Pd2Cu5 (space group C2/m); EAM (force field); volume of the conventional unit cell (14 atoms): 179.3 Å³
half-Heusler ScNiBi (space group F-43m); LDA; volume of the conventional unit cell (Z = 4): 227.0 Å³
CuSI (space group C2/m); r2SCAN+rVV10; volume of the conventional unit cell (Z = 4): 304.1 Å³
Nb8NiPt3 (space group C2/m); optPBE-vdW; volume of the conventional unit cell (24 atoms): 405.1 Å³
Sr2MnPt4Sn3 (space group P-4m2); r2SCAN; volume of the conventional unit cell (Z = 1): 226.1 Å³
V2WCN2 (space group P3m1); PBEsol; volume of the conventional unit cell (Z = 1): 54.57 Å³
Mn (space group R-3m); PET-OMat-S (machine-learned potential); volume of the conventional unit cell (hexagonal axes, 9 atoms): 96.80 Å³; volume per atom: 10.76 Å³
C16H15 (space group P-1); SevenNet-l3i5+D3(BJ) (machine-learned potential); volume of the conventional unit cell (62 atoms): 534.3 Å³
ZnAl3GeN5 (space group C222_1); r2SCAN; volume of the conventional unit cell: 430.4 Å³; number of formula units Z: 4; volume per atom: 10.76 Å³
Ga4As3P (space group P-43m); r2SCAN; volume of the conventional unit cell: 176.6 Å³; number of formula units Z: 1
PdSe2 (space group Pa-3); PBEsol; volume of the conventional unit cell (12 atoms): 232.7 Å³
Zr10Al9C16 (space group P6_3/mmc); PBEsol; volume of the conventional unit cell (Z = 2): 843.5 Å³